DFT results

Q: What does PBEsol+DMFT give for the niobium aluminum antimonide Nb6AlSb (space group Pm-3, No. 200)?
A: The electronic heat capacity coefficient is 36.632 mJ/(mol K²).

Task: estimate the r2SCAN+rVV10 result for C6H8MnO4S2 (space group P21212).
Answer: constant-volume heat capacity at 50 K 48 J/(mol K), constant-volume heat capacity at 100 K 105 J/(mol K), constant-volume heat capacity at 200 K 176 J/(mol K), constant-volume heat capacity at 298 K 231 J/(mol K), constant-volume heat capacity at 600 K 349 J/(mol K) and constant-volume heat capacity at 1000 K 424 J/(mol K)

Q: What does DFT (r2SCAN) give for Mg6Ir7Al16 (space group Fm-3m)?
A: The E_hull is 0.0 meV atom⁻¹, the energy of cohesion is 4.75 eV per atom, the DOS(EF) is 0.40 per eV per atom, the unrenormalised electronic heat capacity coefficient is 27.5 mJ/(mol K²), the calculated density is 6.93 g cm⁻³ and the formation energy per atom including spin-orbit coupling is -0.695 eV per atom.

Task: estimate the PBEsol+DMFT result for the cobalt gallium germanide CoGaGe (space group P4/nmm, No. 129) ((001) biaxial strain, ε∥ = +2.4%, ε⊥ = 0).
Answer: electronic heat capacity coefficient 8.313 mJ/(mol K²)

Task: estimate the DFT (r2SCAN) result for Ba6RhPdAu2 (space group R3).
Answer: E_hull 45 meV atom⁻¹, energy of cohesion 3.34 eV per atom, DOS(EF) 0.70 per eV per atom, unrenormalised electronic heat capacity coefficient 16.4 mJ/(mol K²), calculated density 5.78 g cm⁻³ and formation energy per atom including spin-orbit coupling -0.474 eV per atom

Task: estimate the DFT (r2SCAN) result for LaAgGa2 intermetallic (space group Cmcm, No. 63).
Answer: E_hull 75 meV atom⁻¹, energy of cohesion 3.66 eV per atom, DOS(EF) 0.45 per eV per atom, unrenormalised electronic heat capacity coefficient 4.28 mJ/(mol K²) and calculated density 7.49 g cm⁻³

Task: estimate the PBEsol+DMFT result for NiSn4 intermetallic (space group I4/mmm, No. 139) (biaxial ε∥ = +1.2%, (001) plane).
Answer: electronic heat capacity coefficient 6.335 mJ/(mol K²)

Q: What does r2SCAN+rVV10, harmonic, at constant volume give for LiYPtSn intermetallic (space group F-43m, No. 216)?
A: The r2SCAN harmonic phonon heat capacity at 298 K is 92.8 J/(mol K).

Task: estimate the DFT (r2SCAN) result for the lithium europium phosphide Li6Eu2P5 (space group I4/mmm, No. 139).
Answer: E_hull 0.0 meV atom⁻¹, energy of cohesion 3.34 eV per atom, DOS(EF) 0.28 per eV per atom, unrenormalised electronic heat capacity coefficient 8.5 mJ/(mol K²) and calculated density 3.69 g cm⁻³

Q: What does DFT (r2SCAN) give for the cesium potassium copper fluoride Cs2KCu2F7 (space group I4/mmm, No. 139)?
A: The E_hull is 37 meV atom⁻¹, the energy of cohesion is 3.79 eV per atom, the DOS(EF) is 0.14 per eV per atom, the unrenormalised electronic heat capacity coefficient is 4.1 mJ/(mol K²) and the calculated density is 4.80 g cm⁻³.

Task: estimate the PBEsol+DMFT result for a (110) thin film of FeIr4Zn intermetallic (around 8 angstroms thick, outermost iron swapped out for osmium).
Answer: electronic heat capacity coefficient 17.832 mJ/(mol K²)

Task: estimate the DFT (PBEsol) result for K2AuSb (space group Cmcm).
Answer: lowest ω_opt(Γ) (< 0 if imaginary) 31.95 1/cm, mean linear expansion coefficient α at 300 K 33.67 ×10⁻⁶ K⁻¹, mode-averaged Grüneisen parameter at T = 300 K 1.443, Cp(300 K) 102.20 J/(mol K) and entropy at 298.15 K 199.56 J/(mol K)